Computed values

| Crystal | Symmetry | Theory | Volume-specific absorption cross-section σ_abs/V of a small sphere in H₂O (400–700 nm) [μm²/μm³] | Volume-specific absorption cross-section σ_abs/V of a small sphere in H₂O (700–1350 nm) [μm²/μm³] |
|---|---|---|---|---|
| As1 Ge2 Te4 | C2/m | r2SCAN+rVV10 | 11 | 3.1 |
| In4 Ni1 Sr1 | Cmcm | DFT-r2SCAN | 16 | 3.7 |
| B1 Ir1 Pt1 | P2_1/m | DFT-r2SCAN | 20 | 4.0 |
| Ru2 V2 Y1 | I4/mmm | DFT-r2SCAN | 9.5 | 5.3 |
| LaCuGe3 | P2/m | DFT-r2SCAN | 13 | 4.0 |
| BaPt3Ga4 | P4/mmm | DFT-r2SCAN | 23 | 4.3 |
| La3Ag2Au4 | C2/m | DFT-r2SCAN | 34 | 4.2 |
| As1 Au1 Te1 | Cm | r2SCAN+rVV10 | 17 | 4.4 |
| Au6 Pt6 Sr1 | Immm | DFT-r2SCAN | 20 | 4.5 |
| Au1 Ga1 Mg4 | R-3m | DFT-r2SCAN | 19 | 3.3 |
| Ag1 La2 Pt1 | P2_1/m | DFT-r2SCAN | 24 | 6.9 |
| La2CuZn5 | Cmcm | DFT-r2SCAN | 20 | 4.5 |